orthorhombic Zr6CoNi (space group Amm2) / r²SCAN / real part of the dielectric constant at a wavelength of 633 nm: -2.7 / imaginary permittivity ε″ at 633 nm: 26
antiperovskite Mn3ZnN (space group Pm-3m), neutral missing Mn atom, under manganese-rich conditions / r²SCAN / ΔE_f without atomic relaxation: 1.09 eV / total magnetic moment change ΔM: 3.9 μB
L-Mg2NF, (001) surface, Mg termination above NF / r²SCAN / surface energy: 0.98 J/m^2
orthorhombic ScAsS3 (space group Pnma), Zr-on-Sc substitution, under the most favorable growth conditions for the defect / r2SCAN+rVV10 with HSE06 band edges (remark: further charges may be stable) / E_form (E_F at midgap): -0.07 eV
tetragonal PrCo2B2 (space group I4/mmm) / r²SCAN / closest Co–B contact distance: 1.97 Å / closest Pr–B contact distance: 3.04 Å
orthorhombic La4SnBiO (space group Cmcm) / r2SCAN+rVV10 / net magnetization: 0.30 μB/atom
cubic Gd3ScN (space group Pm-3m) / sX-LDA / maximum spin magnetic moment on a single atom: 7.251 μB
clinopyroxene NaScGe2O6, (001) surface, t_film = 5.3 Å / HSE / calculated band gap: 3.93 eV
monoclinic ScBr4 (space group C2/m) / r2SCAN+rVV10 / NN Br–Br separation: 2.29 Å / closest Sc–Br contact distance: 2.64 Å
monoclinic SnGeS3 (space group P2_1/c), In-on-Sn substitution / DD-RSH-CAM (remark: further charges may be stable) / E(+/−) - E_VBM: 1.07 eV / E_CBM - E(+/−): 1.38 eV
tetragonal Cs2SeCl4Br2 (space group I4/mmm) / WC / minimum optical phonon frequency ω_min at the Γ point (imaginary modes negative): 41.68 cm-1
tetragonal Sr2Ti2O5 (space group P4/mmm) / r2SCAN+U / logarithmic derivative of the magnetic moment with respect to volume: 3.80 / hydrostatic bulk modulus: 130 GPa